We ran r2SCAN on Ga3PtMn4 in P4/mmm and found that its total magnetization is 0.00 μB per formula unit. We ran PW91 on Bi2MnSe2Te2 in R-3m (remark: another spin order may be lower) and found that its total magnetization is 5.00 μB per formula unit. When VLaO3 in R-3c is calculated with AM05 (remark: other calculations of this phase find no net moment), the total magnetization is 2.00 μB per formula unit. We ran r2SCAN+rVV10 on Nb3TiTe3I5 in Cm and found that its total magnetization is 0.00 μB per formula unit. When Ir23Ge3O3 in P-1 is calculated with r2SCAN, the total magnetization is 0.00 μB per formula unit. When Co3Ta2MgSb3 in P3m1 is calculated with PBE, the total magnetization is 0.00 μB per formula unit. When GaInBaTe4 in P4/nbm is calculated with r2SCAN+rVV10, the total magnetization is 0.00 μB per formula unit. When Be3N2 in P63/mmc is calculated with r2SCANh, the total magnetization is 0.00 μB per formula unit. We ran r2SCAN on Pt2Pd2Y7 in Imm2 and found that its total magnetization is 0.00 μB per formula unit. We ran r2SCAN on GaFeAs2 in I-42d and found that its total magnetization is 0.00 μB per formula unit. When Ca2Mn6AsP4 in I4mm is calculated with PBE, the total magnetization is 0.00 μB per formula unit. We ran r2SCAN+rVV10 on Mg3PN in Pm-3m and found that its total magnetization is 0.00 μB per formula unit. When TbTlS2 in R-3m is calculated with r2SCAN+rVV10 (remark: 4f moments left out), the total magnetization is 0.00 μB per formula unit. When InPd2La in P63/mmc is calculated with r2SCAN, the total magnetization is 0.00 μB per formula unit. We ran HSE06+D3 on CsAuI2 in P63/mmc and found that its total magnetization is 0.00 μB per formula unit. When Cu5Ag4O10 in P-1 is calculated with SCAN, the total magnetization is 0.00 μB per formula unit. When Ge5Sb2Te5 in P3m1 is calculated with r2SCAN+D4, the total magnetization is 0.00 μB per formula unit. We ran r2SCAN on Ga4Hf4YAs in Pmmn and found that its total magnetization is 0.00 μB per formula unit. We ran r2SCAN on Nb3SiC in Cmcm and found that its total magnetization is 0.00 μB per formula unit. When YCs3Sb2 in Ibam is calculated with r2SCAN, the total magnetization is 0.00 μB per formula unit. When Sn2Rb4Te7 in C2 is calculated with r2SCAN+rVV10, the total magnetization is 0.00 μB per formula unit. We ran r2SCAN on BiAsS3 in Pnma and found that its total magnetization is 0.00 μB per formula unit. We ran r2SCANh on CoTaSi in F-43m and found that its total magnetization is 0.00 μB per formula unit. When NiPdPtCr in P2/m is calculated with r2SCAN (remark: not the ground state), the total magnetization is 4.42 μB per formula unit. We ran rVV10 on Fe2B2O5 in P-1 (remark: in its own antiferromagnetic order) and found that its total magnetization is 0.00 μB per formula unit. We ran r2SCAN+rVV10 on PdNi4Ir4 in I4/mmm (remark: another spin order may be lower) and found that its total magnetization is 4.96 μB per formula unit. When ZnLa2O4 in I4/mmm is calculated with r2SCAN, the total magnetization is 0.00 μB per formula unit. When Sn2AuPd2 in P3m1 is calculated with LDA, the total magnetization is 0.00 μB per formula unit. We ran PBE on Fe4RuB2P in I4/mcm (remark: another spin order may be lower) and found that its total magnetization is 7.29 μB per formula unit. We ran r2SCAN on NiAs-type VP in P63/mmc and found that its total magnetization is 0.00 μB per formula unit. When Fe3Ni2 in I4/mmm is calculated with r2SCAN, the total magnetization is 9.83 μB per formula unit. When TiHfF6 in Fm-3m is calculated with sX-LDA (remark: other calculations of this phase find no net moment), the total magnetization is 2.0 μB per formula unit.